Simulation summary

| Formula | Symmetry | Theory | Remark | Result |
|---|---|---|---|---|
| GaPd$_{8}$ | #139 | GGA-PBEsol | without LO-TO splitting | top optical phonon 217 cm⁻¹ |
| RhNi$_{4}$Hf | #216 | r²SCAN | - | mean spins with what they induce (Ni) 0.37 μB; mean spins with what they induce (Rh) 0.38 μB |